Calculated properties

When LiHfRhSn (F-43m) is calculated with vdW-DF3-opt1, the E_form is -0.75 eV atom⁻¹.

When Y₆SbP₃Se₂ (No. 12) is calculated with DFT (r2SCAN), the electric field gradient V_zz at Sb is 1.37 ×10²¹ V/m², the Sb quadrupolar asymmetry parameter η_Q is 0.03, the unsigned quadrupole coupling constant (QCC) of Sb is 18.0 MHz, the highest Sb NQR frequency is 5.39 MHz, the electric field gradient V_zz at Se is -1.60 ×10²¹ V/m² and the Se quadrupolar asymmetry parameter η_Q is 0.80.

When TiS₃ (No. 63) is calculated with r2SCAN+rVV10, the pressure coefficient dω/dp of the highest optical phonon is -0.6 cm-1/GPa, the mode Grüneisen parameter γ(ω_max) is -0.04, the γ_min for phonon modes with ω ≥ 50 cm-1 is -0.13 and the bulk modulus B is 37 GPa.

When Ga₂ZnS₄ (No. 164) is calculated with DFT (r2SCAN), the volume per atom is 19.6 Å3/atom.

We ran HSE06 on a learned potential's paths on migration of the O vacancy in Ti₃HfO₈ (No. 2) (ion charge: -2, path: the easiest) and found that its migration barrier E_m is 0.68 eV.

We ran SCAN on GaAlMgSe₄ (No. 16) (superlattice, 3/3 stacking) (remark: doubtful) and found that its hole effective mass (harmonic mean over directions) is 1.158 m₀.

When BiAgTe₂ (No. 122) is calculated with r2SCAN+rVV10, the net magnetic moment μ is 0.00 μB/atom.

We ran r2SCAN+rVV10 with HSE06 band edges on tetragonal ZrO₂ (100) with a SrGd₂O₄ (001) overlayer (remark: 4f levels left out) and found that its hole barrier from SrGd₂O₄ into ZrO₂ is 1.31 eV and its electron barrier from ZrO₂ into SrGd₂O₄ is 0.707 eV.

We ran r2SCAN+rVV10 on C₁₄H₁₆CuN₈O₁₀ (No. 2) and found that its elastic constant C44 is 11.8 GPa, its elastic constant C55 is 22.3 GPa, its elastic constant C66 is 12.0 GPa, its elastic constant C14 is 1.2 GPa, its elastic constant C15 is 3.8 GPa and its elastic constant C16 is -10.9 GPa.

When La₆C₂NCl₃ (No. 12) is calculated with DFT (r2SCAN), the real dielectric function ε_1(633 nm) is 0.76 and the imaginary part of the dielectric function at 633 nm is 4.1.

We ran DFT (r2SCAN) on RbH₃Se₂O₆ (No. 19) and found that its energy offset between the first and second valence bands is 0.00 eV.

We ran DFT (r2SCAN) on Ti₅Te (No. 65) and found that its number of 3d electrons per titanium atom in filled states is 3.0, its barycentre of the filled part of the Ti 3d band referenced to the Fermi energy is -1.28 eV, its number of 5s electrons per tellurium atom in filled states is 1.6, its barycentre of the filled part of the Te 5s band referenced to the Fermi energy is -13.35 eV, its number of 5p electrons per tellurium atom in filled states is 4.4 and its barycentre of the filled part of the Te 5p band referenced to the Fermi energy is -5.35 eV.

When Ti8In4BN3 (P-3m1) is calculated with DFT (r2SCAN), the electric field gradient V_zz at B is 0.12 ×10²¹ V/m², the B quadrupolar asymmetry parameter η_Q is 0.00, the unsigned quadrupole coupling constant (QCC) of B is 0.114 MHz and the highest B NQR frequency is 0.057 MHz.

When IrNbTaZr (No. 216) is calculated with DFT (r2SCAN), the Zr 4d PDOS at E_F (states/eV/Zr atom) is 0.37, the Ta 5d PDOS at E_F (states/eV/Ta atom) is 0.49, the Nb 4d PDOS at E_F (states/eV/Nb atom) is 1.34 and the Ir 5d PDOS at E_F (states/eV/Ir atom) is 0.56.

We ran DFT (r2SCAN) on W2Rh9Pt (P4/mmm) and found that its Drude plasma energy ħΩ_p is 5.14 eV, its root-mean-square Fermi velocity is 4.30 ×10⁵ m/s, its ρ_0λ product is 8.81 ×10⁻¹⁶ Ω m², its ħω_p,min is 3.91 eV, its maximum plasma frequency is 5.66 eV and its ρ × λ (best axis) is 7.38 ×10⁻¹⁶ Ω m².

We ran r2SCAN+rVV10 shifted to the HSE06 gap on Al₂Ni₂Se₅ (No. 164) and found that its long-wavelength refractive index is 2.85, its clamped-ion dielectric permittivity ε(∞) is 8.15, its refractive index at a wavelength of 589 nm is 3.44, its birefringence Δn at long wavelengths is 0.023, its birefringence value (Δn) at λ = 589 nm is 0.290 and its E_onset (direct absorption, α = 1/μm) is 2.16 eV.